EAM (force field) predicts that MgZr3Co2 (P4/mmm, #123) has a volume of the unit cell (6 atoms) of 108.6 Å³.
DFT-HSE06 predicts that ilmenite-type calcium stannate has a volume of the unit cell (hexagonal axes, 30 atoms) of 400.5 Å³ and a volume per atom of 13.35 Å³.
DFT-PBE gives Pb2Cd2SeTe3 (Pmmm, #47) a volume of the unit cell of 248.1 Å³ and a number of formula units Z of 1.
DFT-r2SCAN predicts that HfZrPd2 (Pmc21) has a volume of the unit cell (8 atoms) of 150.0 Å³.
vdW-DF-cx predicts that ScFeGa5 (P4/mmm, #123) has a volume of the unit cell (7 atoms) of 109.9 Å³.
SevenNet-0 (machine-learned potential) gives ScInO3 (R32, #155) a volume of the unit cell (hexagonal axes, Z = 6) of 380.0 Å³.
DFT-PBEsol gives TiMoCN (P3m1) a volume of the unit cell of 40.17 Å³ and a number of atoms in the cell of 4.
DFT-r2SCAN gives Ca2PdAu (P4/mmm, #123) a volume of the unit cell of 90.08 Å³ and a number of atoms in the cell of 4.
PET-MAD-S 1.6 (machine-learned potential) predicts that barium hafnium sulfide (P3m1, #156) has a volume of the unit cell (5 atoms) of 126.2 Å³.
DFT-r2SCAN predicts that Pt3ZnB (P-62m) has a volume of the unit cell of 208.4 Å³ and a number of formula units Z of 3.
MACE-MPA-0 (machine-learned potential) predicts that TaW2Ti2 (I4/mmm, #139) has a volume of the unit cell of 167.8 Å³, a number of atoms in the cell of 10 and a volume per atom of 16.78 Å³.
PET-MAD-S 1.6 (machine-learned potential) gives Hg2SeTe (C2/m) a volume of the unit cell (16 atoms) of 460.0 Å³ and a volume per atom of 28.75 Å³.
DFT-PBEsol gives CaNbB4 (P6/mmm) a volume of the unit cell of 61.59 Å³, a number of atoms in the cell of 6 and a volume per atom of 10.27 Å³.
PET-OMat-S (machine-learned potential) predicts that CoIr7 (Fm-3m, #225) has a volume of the unit cell of 452.7 Å³, a number of atoms in the cell of 32 and a volume per atom of 14.15 Å³.
DFT-r2SCAN predicts that Ga3PSb2 (I-4m2, #119) has a volume of the unit cell of 309.2 Å³ and a number of formula units Z of 2.
DFT-r2SCAN gives cubic Li3Bi (Fm-3m) a volume of the unit cell of 301.0 Å³ and a number of atoms in the cell of 16.
vdW-DF-cx predicts that Na2BaSnS4 (I-42m) has a volume of the unit cell (16 atoms) of 417.9 Å³.
LAK predicts that Ba2OsAlO6 (Fm-3m, #225) (remark: not the ground state; doubtful: a missing or small moment may come from starting with too little spin, or none) has a volume of the unit cell (40 atoms) of 507.2 Å³.
DFT-PBEsol gives SnPbSe2 (P4/mmm, #123) a volume of the unit cell of 109.2 Å³, a number of atoms in the cell of 4 and a volume per atom of 27.31 Å³.
r²SCAN+rVV10 predicts that BaRhBiSb (Cmcm, #63) has a volume of the unit cell (16 atoms) of 453.1 Å³.
CHGNet 0.3.0 (machine-learned potential) gives InGaAsSb (P3m1, #156) a volume of the unit cell of 119.3 Å³ and a number of formula units Z of 1.
DFT-r2SCAN gives Sc2InN (P63/mmc, #194) a volume of the unit cell of 137.0 Å³ and a number of formula units Z of 2.
revTPSS gives CaLaPdCu (F-43m, #216) a volume of the unit cell of 360.8 Å³ and a number of formula units Z of 4.
MACE-MPA-0 (machine-learned potential) gives In2Ga3AlAs5P (Cm, #8) a volume of the unit cell of 601.9 Å³ and a number of atoms in the cell of 24.
DFT (LDA) gives Hg2Zn4S3Se3 (P3m1, #156) a volume of the unit cell of 263.6 Å³, a number of formula units Z of 1 and a volume per atom of 21.96 Å³.
r²SCAN+rVV10 predicts that BaCuSb (P63/mmc, #194) has a volume of the unit cell of 172.3 Å³ and a number of formula units Z of 2.
DFT-r2SCAN predicts that Tl4GeS4 (Cc, #9) has a volume of the unit cell (Z = 4) of 1033 Å³.
DFT-r2SCAN predicts that ScCo2 (Fd-3m, #227) (remark: doubtful) has a volume of the unit cell (Z = 8) of 327.3 Å³.
PET-OMat-S (machine-learned potential) predicts that RuIrCo (Imm2) has a volume of the unit cell of 77.96 Å³, a number of formula units Z of 2 and a volume per atom of 12.99 Å³.
DFT-r2SCAN gives RuRhP (Pnma, #62) a volume of the unit cell of 159.2 Å³ and a number of atoms in the cell of 12.
PET-OMAD-S (machine-learned potential) predicts that Ti4S7Se (R3m, #160) has a volume of the unit cell (hexagonal axes) of 675.6 Å³ and a number of formula units Z of 3.
r²SCAN0 gives PtAl7F24 (C2/m, #12) a volume of the unit cell of 746.2 Å³, a number of atoms in the cell of 64 and a volume per atom of 11.66 Å³.